Simulation summary

Sc6IrCu5 (space group Cmmm) / r2SCAN / volume-normalized absorption cross section of a small nanosphere in water (400–700 nm): 24 μm²/μm³ / volume-normalized absorption cross section of a small nanosphere in water (700–1350 nm): 9.1 μm²/μm³
Mg5Ni6Ge (space group Immm, no. 71) / r2SCAN / imaginary dielectric function ε2 (interband only) at 3 eV: 10 / imaginary dielectric function ε2 (interband only) at 5 eV: 5.3
La7Sn3C2 (space group Cmmm) / r2SCAN / ⟨ε2^inter⟩ (800–2500 nm): 21
Sr2Pt4P3 (space group I-4m2, no. 119) / r2SCAN / ε1 at 633 nm: 2.3 / dielectric loss factor ε″ at 633 nm wavelength: 13
lutetium orthotantalate (space group I4_1md, no. 109) / HSE06 / calculated VBM–CBM gap: 5.02 eV
Rb2Fe2O(AsO4)2 (space group Pnma, no. 62) / r2SCAN+U / number of 4p electrons per rubidium atom in filled states: 6.0 / Rb 4p-band center vs. VBM (occupied states): -9.13 eV / number of 3d electrons per iron atom in filled states: 5.6 / Fe 3d-band center vs. VBM (occupied states): -6.06 eV / number of 4s electrons per arsenic atom in filled states: 0.5 / As 4s-band center vs. VBM (occupied states): -9.06 eV
K2PBr5 (space group C2, no. 5) / r2SCAN (remark: doubtful) / electron effective mass m*: 0.85 mₑ
KV4O10 (space group Cmcm, no. 63) / r2SCAN / cohesive energy (Ec): 5.75 eV/atom